Calculated properties

Ti2Ni2AlSb (I-42d), holes by r²SCAN with spin–orbit coupling (remark: The undoped crystal's own electrons and holes change the coefficient by 10 μV/K or more up to 10¹⁹ per cm³ at 600 K and up to 10²⁰ at 900 K, and the second set's often at heavier doping and lower temperature too. Those values, of which some even have their sign reversed, hang on the gap, and on giving electrons and holes the same relaxation time. HSE06 gives these bands a gap of 0.79 eV) -> S at carrier concentration 1e+18 cm⁻³ and T = 600 K 16 μV K⁻¹, S at carrier concentration 1e+19 cm⁻³ and T = 600 K 588 μV K⁻¹, S at carrier concentration 1e+20 cm⁻³ and T = 600 K 423 μV K⁻¹, S at carrier concentration 1e+21 cm⁻³ and T = 600 K 227 μV K⁻¹